Calculations on LiH2I (Pmmn) with r2SCAN meta-GGA (remark: doubtful: it includes the strain energy of another functional's geometry) yield a ΔHf of -0.72 eV atom⁻¹.
With r2SCAN+U, we obtain for CuPtTaO6 (P42nm) a ΔHf of -1.59 eV atom⁻¹.
With r2SCAN+rVV10, we obtain for GaO(CH4N2)(CH4PO3N2)(CH5PO3N2)2(OH)2 (P1) a ΔHf of -0.83 eV atom⁻¹.
Calculations on Sc4GeSe3 (P2/c) with SevenNet-0 (machine-learned potential) yield a ΔHf of -1.49 eV atom⁻¹.
With r2SCAN meta-GGA, we obtain for MoPt2Zn (P4/mmm) a ΔHf of -0.47 eV atom⁻¹.
With r2SCAN+rVV10, we obtain for TlCoUSe3 (Cmcm) a ΔHf of -0.94 eV atom⁻¹.
Calculations on ZnGaAlTe4 (I-4) with r2SCAN+rVV10 yield a ΔHf of -0.50 eV atom⁻¹.
With r2SCAN meta-GGA, we obtain for LaMgGa (Pnma) a ΔHf of -0.49 eV atom⁻¹.